{"formula": "silver iridium fluoride AgIr2F11", "sg": "I4/mcm", "xc": "HSE06", "calculated band gap [eV]": 1.75}
{"formula": "europium bromide EuBr2", "sg": "P4/n", "xc": "HSE06", "calculated minimum direct energy gap [eV]": 3.35}
{"formula": "strontium gold nitride Sr2AuN", "sg": "R3m", "xc": "r2SCAN", "E above hull [meV atom⁻¹]": 15, "E_coh per atom [eV/atom]": 3.69, "density [g/cc]": 6.63, "formation enthalpy with spin-orbit coupling [eV/atom]": -0.709}
{"formula": "C2H14F4O5SZr", "sg": "P-1", "xc": "HSE06", "calculated minimum direct energy gap [eV]": 6.35, "calculated electronic band gap Eg with SOC included [eV]": 6.33}
{"formula": "Na2Mn9SiO12", "sg": "P3m1", "xc": "r2SCAN+U", "density [g/cc]": 3.98}
{"formula": "SrSnO3", "sg": "Imma", "case": "Sr vacancy", "xc": "HSE06", "remark": "further charges may be stable; The perfect crystal gains by a distortion that a defect or a carrier set off in another calculation, so it is probably unstable at 0 K, and these numbers are for the undistorted form", "triple donor level (2+/3+) above Ev [eV]": 0.08, "triple donor level (2+/3+) below Ec [eV]": 3.39, "transition level (2-/2+) above Ev [eV]": 0.88, "transition level (2-/2+) below Ec [eV]": 2.59}
{"formula": "Nb4Ni5Sn5 intermetallic", "sg": "I-4", "xc": "r2SCAN", "shortest Nb–Ni bond length [angstrom]": 2.47, "shortest Ni–Sn bond length [angstrom]": 2.54}
{"formula": "CdReO4Br", "sg": "C2/m", "xc": "r2SCAN", "n-type DOS effective mass [m0]": 6.3, "electron effective density of states (Nc) at 300 K [per cm³]": 4e+20, "energy separation to the next conduction band [eV]": 0.11, "valence-band hole effective mass [m0]": 3.6, "m*_DOS,h [m0]": 5.5, "Nv at 300 K [per cm³]": 3.2e+20}
{"formula": "Sr7Hf(BO3)6", "sg": "R-3", "case": "free holes", "xc": "HSE06 with spin–orbit coupling", "remark": "The holes are so heavy that they may hop rather than move in bands, which the calculation assumes", "Seebeck coefficient at 600 K and a carrier concentration of 1e+18 cm⁻³ [uV/K]": 811, "Seebeck coefficient at 600 K and a carrier concentration of 1e+19 cm⁻³ [uV/K]": 612, "Seebeck coefficient at 600 K and a carrier concentration of 1e+20 cm⁻³ [uV/K]": 414, "Seebeck coefficient at 600 K and a carrier concentration of 1e+21 cm⁻³ [uV/K]": 215}
{"formula": "ScTiIrCu intermetallic", "sg": "F-43m", "xc": "r2SCAN", "avg. Bader charge (Sc) [e]": 1.58, "avg. Bader charge (Ti) [e]": 1.43, "avg. Bader charge (Ir) [e]": -2.30, "avg. Bader charge (Cu) [e]": -0.71}
{"formula": "yttrium indium nitride YIn4N5", "sg": "I-4m2", "xc": "optB86b-vdW", "remark": "doubtful: it includes the strain energy of another functional's geometry", "E_f [eV/atom]": -0.33}
{"formula": "K2Pb2AsSb", "sg": "P3m1", "case": "(11-20) surface, 6.6 Å film", "xc": "HISS", "calculated smallest valence-to-conduction band gap at the same k-point [eV]": 0.817}
{"formula": "SbTeI", "sg": "C2/m", "xc": "r2SCAN+rVV10", "remark": "without LO-TO splitting", "ω_max(Γ) [cm⁻¹]": 178}
{"formula": "RbZn2(BO3)Cl2", "sg": "R32", "xc": "r2SCAN", "Fröhlich α (electrons)": 3.12, "conduction-band polaron binding energy [meV]": 114, "e⁻ polaron eff. mass [m0]": 0.96, "hole Fröhlich parameter αh": 7.81, "effective longitudinal optical phonon frequency [meV]": 35}
{"formula": "strontium cobalt germanide SrCo2Ge2", "sg": "I4/mmm", "case": "(1 0 1) surface, terminated by Ge over Co", "xc": "r2SCAN", "out-of-plane displacement of outer germanium atoms (positive away from the slab centre) [angstrom]": 0.10}
{"formula": "CsCl-type VRu", "case": "-1.5% (110) biaxial strain", "xc": "LDA", "D(E) averaged from about 0.2 eV below to about 0.2 eV above EF [states/eV per atom]": 1.603, "average Fermi velocity [10⁵ m/s]": 3.013, "ΔE vs. the undeformed cell [meV atom⁻¹]": 7.040, "avg. in-plane stress (+ = tension) [GPa]": -6.109}